DFT results

formula, symmetry, case, method, remark, result
LiVF6, Fm-3m, -, DFT (r2SCAN), without LO-TO splitting, highest phonon wavenumber at q = 0 (without LO–TO splitting) 695 cm^-1
La2ScPd4Si3, P-4m2, -, DFT (r2SCAN), -, interband ε2 at 0.5 eV 54; interband ε2 at 0.75 eV 49; interband ε2 at 1 eV 25; interband ε2 at 1.25 eV 21; interband ε2 at 1.5 eV 21; interband ε2 at 2 eV 12
HgTi(AsO4)2, C2/m, -, r2SCAN shifted to the HSE06 gap, -, "direct-transition absorption onset at α = 1 × 10⁴ cm⁻¹ 4.70 eV; calculated excess of the optical onset over the energy gap 0.56 eV; direct-transition absorption onset at α = 10 × 10⁴ cm⁻¹ 5.01 eV; direct-transition absorption coefficient α(589 nm) 0.00 per μm; ideal solar cell efficiency η (thickness L = 0.5 μm, direct absorption) 0.0 %"
Ba3Co(CN)3, P6_3/m, -, Boltzmann equation in r2SCAN, -, "Wigner coherence term as a fraction of the total lattice thermal conductivity at 300 K (r2SCAN, Boltzmann transport) 5.77 %; ratio of largest to smallest principal lattice thermal conductivity at 300 K from the phonon Boltzmann equation at the r²SCAN level 2.01; worst-direction phonon thermal conductivity kph at 300 K (Boltzmann transport, r2SCAN) 2.08 W/mK; mean relative spectral width of the phonon modes at 300 K from Boltzmann transport theory at the r²SCAN level 3.01 %; isotropic average of the lattice thermal conductivity at 300 K at the r2SCAN level 2.78 W/mK"
CrIrF6, R-3, -, r2SCAN+U, -, B0 55 GPa
L21 Pd2TiSn, -, -, DFT (r2SCAN), -, E_f -0.61 eV atom⁻¹
Ag2ZnSiTe4, I-4, interstitial O, the study of a defect in DD-RSH-CAM (in r2SCAN+rVV10's lattice), -, "EA − E_VBM of the defect (DD-RSH-CAM) 1.38 eV; distance of the deepest charge transition level from the closer band edge, calculated with DD-RSH-CAM 0.57 eV"
CaLaPd2In4, Amm2, -, DFT (r2SCAN), -, Fermi-level density of states 0.44 per eV per atom
HgCdO2, R-3m, "erbium-on-mercury substitution, in equilibrium with the host's decomposition products", r2SCAN with HSE06 band edges, -, "defect formation energy ΔHD,q (q = +1, EF = EV) 3.12 eV; defect formation energy ΔHD,q (q = 0, EF = EV) 4.21 eV; defect formation energy ΔHD,q (q = -1, EF = EV) 6.68 eV"
Pd2Au3Zn, P-1, -, DFT (r2SCAN), -, NN Pd–Zn separation 2.64 Å; NN Au–Zn separation 2.70 Å; NN Pd–Au separation 2.76 Å
gamma-sodium molybdate, -, -, DFT (r2SCAN), -, EFG tensor eigenvalue Vzz for Na -1.79 ×10²¹ V/m²; EFG asymmetry parameter η at the Na site 0.50; abs(CQ) for Na 4.49 MHz; frequency of the uppermost Na NQR line 2.34 MHz; EFG tensor eigenvalue Vzz for Mo -5.49 ×10²¹ V/m²; EFG asymmetry parameter η at the Mo site 0.65
monoclinic cesium dihydrogen phosphate, P2_1/m, -, r2SCAN0, -, Debye characteristic temperature 250 K
Na2MnI2Cl2, C2/m, -, r2SCAN+U+rVV10 shifted to the HSE06 gap, -, refractive index at 589 nm at 46° to the c axis 1.83; refractive index for 589 nm light polarised at an angle of 24° to the a-axis 1.91; nb(589 nm) 1.93
SrMgCu2Si2, P-3m1, -, DFT (r2SCAN), -, E_f -0.31 eV atom⁻¹
La2CoGa4Sn2, I4/mmm, -, DFT (r2SCAN), -, 5d-projected local density of states at the Fermi level per eV per lanthanum atom 0.44; 4f-projected local density of states at the Fermi level per eV per lanthanum atom 0.12; 3d-projected local density of states at the Fermi level per eV per cobalt atom 0.81; 4s-projected local density of states at the Fermi level per eV per gallium atom 0.058; 4p-projected local density of states at the Fermi level per eV per gallium atom 0.20; 5s-projected local density of states at the Fermi level per eV per tin atom 0.033
Ni4AlGe3, Cm, "(010) surface, no spin", DFT (r2SCAN), -, workfunction 4.73 eV
Fr3Lu(PO4)2, P-3m1, "native oxygen interstitial, growth conditions giving the lowest defect formation energy", r2SCAN with HSE06 band edges, -, formation energy with the Fermi level at midgap 2.62 eV
Ti4ZrSe10, P-3m1, -, HSE06+D3(BJ), doubtful, calculated bandgap energy 0.24 eV
Ti5Os4Be, P4/mmm, -, DFT (r2SCAN), -, interband ε2 averaged over 800–2500 nm 17
Pb4SnS5, I4/mmm, -, r2SCAN+rVV10, -, cell volume per atom 25.8 Å³ per atom
CaNi, Cmcm, -, DFT (r2SCAN), -, smallest nickel–nickel separation d_min 2.23 Å; NN Ca–Ni separation 2.86 Å
MgRh2Al, P4/mmm, -, BEEF-vdW, -, calculated bandgap energy 0.00 eV
CaSe(100) (Fm-3m) covered by K3AuO(110) (Pm-3m), -, -, r2SCAN+rVV10, -, work of separation 0.53 J/m2; shortest distance across the interface 2.16 Å; dipole-induced potential shift at the interface -3.10 eV
Rb2PtC2, P-3m1, at T = 600 K, DFT (r2SCAN), -, median mean free path of heat-carrying phonons 7.4 nm; thermal-conductivity-weighted median phonon group velocity 6.0 km/s; median relaxation time τ of the heat carriers 1.2 ps